Computed values

orthorhombic Ag<sub>2</sub>GeS<sub>3</sub>(010) on top of rhombohedral yttrium oxyfluoride (01-12), coincidence cell 2; r2SCAN+rVV10 with HSE06 band edges; ΔE<sub>v</sub> (Ag<sub>2</sub>GeS<sub>3</sub> relative to YOF) 2.56 eV; ΔE<sub>c</sub> (Ag<sub>2</sub>GeS<sub>3</sub> relative to YOF) -2.48 eV
half-Heusler ThNiSn(110) on top of cubic indium phosphide (110); r2SCAN+rVV10 with HSE06 band edges; ΔE<sub>v</sub> (ThNiSn relative to InP) 0.691 eV; ΔE<sub>c</sub> (ThNiSn relative to InP) -0.458 eV